Calculated properties

With PET-OMAD-S+D3(BJ) (machine-learned potential), we obtain for CuHg2GaTe3S (Cm) (remark: without LO-TO splitting) a highest Γ-point phonon frequency of 307 cm⁻¹.